DFT results

| Crystal | Method | Valence band offset of MoO3 with respect to LaN [eV] | Conduction band offset of MoO3 with respect to LaN [eV] |
|---|---|---|---|
| MoO3(100)/LaN(100) heterojunction | r²SCAN+rVV10 with HSE06 band edges | -2.03 | 0.535 |